Ba3YFe2O8 [P-3m1]; r2SCAN+U; μ_0M_s: 0.45 T; degree of spin polarisation at the Fermi energy: 100 %
Sc5RuAu4 [P4/mmm]; DFT-r2SCAN; theoretical VBM–CBM gap: 0.00 eV
PdCo2Ge2 [P4/mbm]; DFT-PBEsol (remark: without LO-TO splitting); highest optical phonon frequency at Γ: 319 cm^-1
carbon substitution for nitrogen at the ZrB2(0001)/GaN(0001) interface, sheet concentration of 0.71×10¹⁴ atoms/cm²; DFT-r2SCAN (remark: an idealized interface; this method failed its lab check on Si and Ge); ΔSBH for electrons (doped − undoped): -0.02 eV
Ti3Ag [Pm-3n]; DFT-PBEsol; min. optical phonon freq. at Γ (imag. as negative): 125.0 cm^-1
Ti5Sn2N3 [R-3m]; DFT-r2SCAN; E_f: -1.31 eV per atom
KSrAsO4·8H2O [I41md]; DFT-r2SCAN; energy above the convex hull: 0.0 meV per atom; cohesive energy (E_coh): 3.82 eV per atom; density ρ: 2.29 g/cm^3
Ti4Co3Pd [R-3m]; DFT-r2SCAN; C11: 248 GPa; C12: 121 GPa; C13: 103 GPa; C33: 261 GPa; C44: 59.7 GPa; C14: -18.1 GPa
Al2(HPO3)3·4H2O [P21]; DFT-r2SCAN; closest H–O contact distance: 0.97 Å; closest H–P contact distance: 1.39 Å; closest P–O contact distance: 1.52 Å; closest Al–O contact distance: 1.84 Å
Hf2TcRu [Fm-3m]; DFT-r2SCAN; unscreened plasma frequency: 6.22 eV; r.m.s. Fermi speed: 7.21 ×10⁵ m/s; λ × ρ_0: 9.96 ×10⁻¹⁶ Ω m²
yttrium molybdate [P-421m], Zr-for-Y substitution; r2SCAN with HSE06 band edges (remark: further charges may be stable); E(+/0) - E_VBM: 3.78 eV; E_CBM - E(+/0): 1.24 eV
Rb3Ho2ErO6 [C2/m]; DFT-r2SCAN; electron effective mass along a: 0.55 m₀; electron effective mass along the b axis: 0.55 m₀; effective electron mass along c*: 0.64 m₀
Nb3C2P [P63/mmc]; DFT-r2SCAN; EFG V_zz (C): -0.03 ×10²¹ V/m²; EFG V_zz (P): -1.36 ×10²¹ V/m²; electric field gradient asymmetry η at the phosphorus nucleus: 0.00
ordered ZnTe0.25Se0.75 [R3m], Te-on-Se antisite defect, 3a site at x = 0, y = 0, z = 0.06, growth conditions giving the lowest defect formation energy; r2SCAN+rVV10 with HSE06 band edges; formation energy E_f of the defect with charge 0 for a Fermi level at the top of the valence band: 0.03 eV
Sr8RhSi2O14 [C2]; DFT-r2SCAN; mean Bader charge on strontium atoms: 1.61 e; mean Bader charge on rhodium atoms: 1.50 e; mean Bader charge on silicon atoms: 3.28 e; mean Bader charge on oxygen atoms: -1.49 e
La3Rh8Bi [R3m]; DFT-r2SCAN; E_f: -0.54 eV per atom
NbNi2B2 [I4/mmm]; DFT-r2SCAN; Nb 4d PDOS at E_F (states/eV/Nb atom): 0.68; Ni 3d PDOS at E_F (states/eV/Ni atom): 0.52; B 2p PDOS at E_F (states/eV/B atom): 0.15
Pd6Ag2Sn [C2/m]; DFT-r2SCAN; EFG V_zz (Ag): -1.50 ×10²¹ V/m²; electric field gradient asymmetry η at the silver nucleus: 0.30; EFG V_zz (Sn): -0.90 ×10²¹ V/m²; electric field gradient asymmetry η at the tin nucleus: 0.40
Fm-3m HfN(100) on C2/c Pd5B2(201); r2SCAN+rVV10; interface separation energy: 3.00 J/m^2; shortest interfacial contact distance: 2.26 Å; work function of HfN minus that of Pd5B2: -2.70 eV
NaRbLa2O4 [P-6m2]; LDA (VWN); conduction-band effective mass: 0.49 m₀
Zr4InN2 [Cmcm], neutral Zr vacancy (3-fold site), supercell size: 28 atoms; DFT-r2SCAN; average outward breathing displacement of the defect's nearest neighbours: 0.112 Å; displacement d_max of the most displaced host atom: 0.318 Å
Ca2Ir3ZnAl4 [P-4m2]; DFT-r2SCAN; 5d-projected electron count per Ir site in the occupied bands: 8.4; E_F-referenced center of mass of the occupied Ir 5d partial DOS: -2.70 eV; 3d-projected electron count per Zn site in the occupied bands: 9.9; E_F-referenced center of mass of the occupied Zn 3d partial DOS: -7.80 eV; 3p-projected electron count per Al site in the occupied bands: 2.3; E_F-referenced center of mass of the occupied Al 3p partial DOS: -3.38 eV
Sr2InTaO6 [P21/c]; DFT-r2SCAN; static ε_r: 22.3
Fe3NiAs4 [Pm]; DFT-r2SCAN; C11: 206 GPa; C12: 66.2 GPa; C13: 73.2 GPa; C22: 163 GPa; C23: 45.1 GPa; C33: 177 GPa
R-3c Ni3C(11-23) contact to Pnnm FeAs2(010); r2SCAN+rVV10 with HSE06 band edges (remark: this method failed a lab check: a barrier's change between two metals on one substrate); Φ_Bn: 0.38 eV; Φ_Bp: 0.94 eV
In2VBr4 [Pbam]; r2SCAN+U+rVV10; site-resolved magnetic moment (V): 2.57 μB
CsCl-type LiPd [Pm-3m], under biaxial strain of +3% in the (111) plane, other dimensions fixed; DFT-PBEsol (remark: without LO-TO splitting); highest optical phonon frequency at Γ: 387 cm^-1
Re2O5(SO4)2 [Pba2]; r2SCAN and r2SCAN+rVV10 (remark: signs depend on the cell's orientation); electronic contribution to the electro-optic coefficient r51: -2.64 pm/V; electronic contribution to the electro-optic coefficient r42: -3.39 pm/V; electronic contribution to the electro-optic coefficient r23: -2.74 pm/V; electronic contribution to the electro-optic coefficient r13: -2.29 pm/V; electronic contribution to the electro-optic coefficient r33: 0.49 pm/V
half-Heusler TaCoSn, Sb-for-Sn substitution; r2SCAN with HSE06 band edges (remark: further charges may be stable); E(+/0) - E_VBM: 1.51 eV; E_CBM - E(+/0): 0.02 eV
Ti4C3N [R-3m]; DFT-r2SCAN; mean interband ε″ (800–2500 nm): 19
CrRu3 (001) [Pmmn], 9.2 Å thin film; DFT-r2SCAN; ⟨d_NN⟩: 2.539 Å; vertical distance between the film's topmost and bottommost nuclei: 7.523 Å; minimum nearest-neighbour distance: 2.512 Å
CoPt [C2/m]; DFT-r2SCAN; imaginary dielectric function ε_2 (interband only) at 0.5 eV: 63; imaginary dielectric function ε_2 (interband only) at 0.75 eV: 54; imaginary dielectric function ε_2 (interband only) at 1 eV: 48; imaginary dielectric function ε_2 (interband only) at 1.25 eV: 44; imaginary dielectric function ε_2 (interband only) at 1.5 eV: 41; imaginary dielectric function ε_2 (interband only) at 2 eV: 27